First-principles data

Within r²SCAN+rVV10, Nb2B in I4/mcm is found to have a unit cell volume of 163.9 Å³, a number of formula units Z of 4 and a volume per atom of 13.66 Å³.
Within BLYP, AgAlO2 in I-42d is found to have a unit cell volume (16 atoms) of 216.5 Å³.
Within OFR2, chalcopyrite CdSiAs2 in I-42d is found to have a unit cell volume (16 atoms) of 377.3 Å³.
Within Stillinger-Weber (force field), Cd2HgTe3 in I-4m2 is found to have a unit cell volume of 406.6 Å³, a number of formula units Z of 2 and a volume per atom of 33.89 Å³.
ZrRu3Si2Ge2 in Pm was studied in PBE, where its unit cell volume (Z = 1) equals 128.1 Å³ and its volume per atom equals 16.01 Å³.
Pb3Si2Ge in Cm was studied in MACE-MPA-0 (machine-learned potential), where its unit cell volume (12 atoms) equals 369.0 Å³ and its volume per atom equals 30.75 Å³.
Sr2InSi in Amm2 was studied in MS2, where its unit cell volume (8 atoms) equals 254.1 Å³.
Within r2SCAN, KCu3S2 in C2/m is found to have a unit cell volume of 426.2 Å³ and a number of formula units Z of 4.
Within HSE06, La2Sr2S3OCl2 in Pm is found to have a unit cell volume (10 atoms) of 371.1 Å³.
Li3YAs2 in C2/m was studied in PBEsol, where its unit cell volume (Z = 2) equals 203.6 Å³ and its volume per atom equals 16.96 Å³.
Within HSE06, PdNi2InSb in P3m1 is found to have a unit cell volume (Z = 1) of 81.41 Å³.
GeSc2Te4 in I-4m2 was studied in PBE, where its unit cell volume equals 408.8 Å³ and its number of formula units Z equals 2.
Ni2HfGe2 in I4/mmm was studied in MS0, where its unit cell volume (10 atoms) equals 141.3 Å³.
Within PET-OMAD-S (machine-learned potential), CaNiSi2 in P63/mmc is found to have a unit cell volume of 135.4 Å³ and a number of formula units Z of 2.
Within r2SCAN, Tb2Hf2O5Se2 in I4/mmm is found to have a unit cell volume of 379.5 Å³ and a number of formula units Z of 2.
LaAg3B2 in P6/mmm was studied in PET-MAD-S 1.6 (machine-learned potential), where its unit cell volume equals 95.14 Å³, its number of atoms in the cell equals 6 and its volume per atom equals 15.86 Å³.
Within r²SCAN+rVV10, Rb3As2Cl9 in P-3m1 is found to have a unit cell volume (14 atoms) of 386.7 Å³.
Mg2SnSiN4 in I-42m was studied in TPSS, where its unit cell volume (16 atoms) equals 196.2 Å³ and its volume per atom equals 12.26 Å³.
Within LDA, Ca2AgAlTe4 in I-42m is found to have a unit cell volume of 555.4 Å³, a number of formula units Z of 2 and a volume per atom of 34.71 Å³.
ferberite (FeWO4) in P2/c was studied in r2SCAN, where its unit cell volume (Z = 2) equals 131.9 Å³ and its volume per atom equals 10.99 Å³.
YPt3B2 in P6/mmm was studied in LDA, where its unit cell volume equals 81.08 Å³ and its number of formula units Z equals 1.
Mo2Rh9Ir in P-1 was studied in r2SCAN, where its unit cell volume equals 168.5 Å³, its number of atoms in the cell equals 12 and its volume per atom equals 14.04 Å³.
ErHf2Ga4 in I4/mmm was studied in PBEsol, where its unit cell volume (14 atoms) equals 265.3 Å³ and its volume per atom equals 18.95 Å³.
Ga6B in P1 was studied in r2SCAN, where its unit cell volume equals 740.5 Å³ and its number of formula units Z equals 6.